Calculated properties

## TcK4O5 [I4]
r2SCAN results
magnetic moment at the Tc site: 0.45 μ_B

## Np2KCl8 [P-1]
r2SCAN+U results
magnetic moment at the Np site: 3.33 μ_B

## ZrKTe2 [R3m]
r2SCAN+rVV10 results
magnetic moment at the Zr site: 0.10 μ_B

## MoV3Zr2 [R-3m]
r2SCAN results
magnetic moment at the Mo site: -0.04 μ_B

## ordered K0.5Li1.5USe3 [C2/m]
r2SCAN+rVV10 results
magnetic moment at the U site: 1.96 μ_B

## VNb2TaTe8 [R3m]
r2SCAN+rVV10 results
magnetic moment at the Ta site: 0.45 μ_B
magnetic moment at the V site: 1.33 μ_B

## ordered Cr2Ga0.5Al0.5 [P4/mmm]
r2SCAN results
magnetic moment at the Ga site: -0.10 μ_B
magnetic moment at the Al site: 0.07 μ_B

## AgCo2Y2 [P4/mbm]
r2SCAN results
magnetic moment at the Y site: -0.17 μ_B
magnetic moment at the Co site: 1.45 μ_B

## CoLa4Ge [C2/c]
r2SCAN results
magnetic moment at the Co site: 0.73 μ_B

## Sc4SiSb [C2/c]
r2SCAN results
magnetic moment at the Si site: -0.04 μ_B
magnetic moment at the Sb site: -0.04 μ_B

## PaMn2Na2Te6 [C2/m]
r2SCAN+rVV10 results
magnetic moment at the Mn site: 4.27 μ_B
magnetic moment at the Pa site: 0.33 μ_B

## Ni14VAs [P4/mmm]
r2SCAN results
magnetic moment at the V site: -0.80 μ_B

## Gd2BaCl8 [C2/m]
r2SCAN+rVV10 results
magnetic moment at the Gd site: 6.97 μ_B

## Fe3CaGe2 [P6_3/mmc]
r2SCAN results
magnetic moment at the Ca site: -0.05 μ_B
magnetic moment at the Ge site: -0.07 μ_B

## Rb3LiU2S6 [C2/m]
r2SCAN+rVV10 results
magnetic moment at the U site: 1.94 μ_B

## hollandite-type V4KO8
r2SCAN results
magnetic moment at the V site: 0.99 μ_B